r2SCAN meta-GGA predicts that Pt3FeMn [C2/c] has a magnetic moment of 0.00 μB per atom.